Q: What does r2SCAN give for Cu2Sn3 (R-3c)?
A: The 450 nm reflectance is 80 %, the 550 nm reflectance is 83 %, the 633 nm reflectance is 83 % and the 650 nm reflectance is 83 %.

Task: estimate the r2SCAN result for Y5NS5 (C2/m).
Answer: color coordinate L* 33, a* (CIELAB colour) 13, colour coordinate b* -17 and CIE 1976 a,b chroma 21

Task: estimate the r2SCAN+rVV10 result for amorphous Al51B49 oxide (remark: a learned potential made the glass; this method failed its lab check; its conductivities tend to be low).
Answer: κ_AF at 100 K 0.411 W m⁻¹ K⁻¹, κ_AF at 150 K 0.599 W m⁻¹ K⁻¹, κ_AF at 200 K 0.739 W m⁻¹ K⁻¹, κ_AF at 250 K 0.844 W m⁻¹ K⁻¹, κ_AF at 400 K 1.03 W m⁻¹ K⁻¹ and κ_AF at 500 K 1.10 W m⁻¹ K⁻¹

Task: estimate the r2SCAN result for B2CrO6Y (R-3).
Answer: density 4.22 g cm⁻³, formation energy with respect to competing phases 14 meV/atom and E_coh 6.64 eV per atom

Q: What does r2SCAN give for Ag5LaY4 (P4/mmm)?
A: The Re ε_r at 633 nm wavelength is -4.1 and the imaginary permittivity ε″ at 633 nm is 7.1.

Q: What does r2SCAN+rVV10 give for As29Ge28Se43 glass (remark: a learned potential made the glass)?
A: The harmonic specific heat at 100 K is 0.219 kJ/(kg K), the harmonic specific heat at 150 K is 0.267 kJ/(kg K), the harmonic specific heat at 200 K is 0.290 kJ/(kg K), the harmonic specific heat at 250 K is 0.303 kJ/(kg K), the harmonic specific heat at 300 K is 0.310 kJ/(kg K) and the harmonic specific heat at 400 K is 0.318 kJ/(kg K).

Q: What does PBEsol give for GeMg3Rh3 (R-3m) (remark: without LO-TO splitting)?
A: The maximum zone-center phonon frequency (no LO-TO splitting) is 387 cm-1.

Task: estimate the PET-MAD-S 1.6 (machine-learned potential) result for a LaTe4Tl5(010) slab (C2/m) (4.6 Å thin film).
Answer: surface energy per unit area 0.3 J m⁻²